DFT results

When K3Ag2NpCl9 [P-3m1] is calculated with r2SCAN+U, the mean Bader charge (K) is 0.91 e, the mean Bader charge (Ag) is 0.64 e, the mean Bader charge (Np) is 2.31 e and the mean Bader charge (Cl) is -0.70 e.